Task: estimate the r2SCAN+U result for PbZnCo2F8 [P2/m].
Answer: net magnetic moment 0.00 μB per atom

Q: What does r²SCAN give for KPd2Pb [P63/mmc]?
A: The net magnetic moment is 0.00 μB per atom.

Task: estimate the HSEsol result for LaSb3Te7Se2 [C2221].
Answer: net magnetic moment 0.00 μB per atom

Task: estimate the r2SCAN+rVV10 result for LiIn4AlSe8 [P-42m].
Answer: net magnetic moment 0.00 μB per atom

Q: What does r2SCANh give for Zn3Si2P6H4 [I-42d]?
A: The net magnetic moment is 0.00 μB per atom.

Q: What does r2SCAN+rVV10 give for CaSbF5 [Cmcm]?
A: The net magnetic moment is 0.00 μB per atom.

Q: What does r2SCAN+U give for CoMn2Ti3(PO4)6 [P1]?
A: The net magnetic moment is 0.36 μB per atom.

Q: What does GGA-PBEsol give for LiFeF4 [Cmmm] (uniaxial strain ∥ [100]: +1.6%, transverse dimensions constant)?
A: The net magnetic moment is 0.00 μB per atom.

Task: estimate the r2SCAN+rVV10 result for Cs2Be7FeHf8Te8 [P1].
Answer: net magnetic moment 0.00 μB per atom

Task: estimate the r²SCAN result for Ag6GeF12 [R-3].
Answer: net magnetic moment 0.11 μB per atom

Q: What does r2SCAN+U give for Al2VF9 [P-3m1]?
A: The net magnetic moment is 0.17 μB per atom.

Q: What does r²SCAN give for V5Al8 [Fmm2]?
A: The net magnetic moment is 0.00 μB per atom.

Task: estimate the r²SCAN result for Cu2In [Fd-3m].
Answer: net magnetic moment 0.00 μB per atom

Task: estimate the HSE result for Sr4WO7 [P21].
Answer: net magnetic moment 0.00 μB per atom

Q: What does GGA-PBEsol give for LiLu2FeO6 [R-3] (up-up-down spin configuration)?
A: The net magnetic moment is 0.10 μB per atom.

Q: What does r²SCAN give for MgMnCu4Al2 [P4/mmm]?
A: The net magnetic moment is 0.48 μB per atom.